Calculated properties

| compound | space group | method | result |
|---|---|---|---|
| orthorhombic Zn2SnGeN4 | Pmn21 | HSE06 | unit cell volume 197.4 Å³; number of atoms in the cell 16; volume per atom 12.34 Å³ |
| tetragonal ScTiCN | P4/nmm | r2SCAN | unit cell volume 86.08 Å³; number of formula units Z 2 |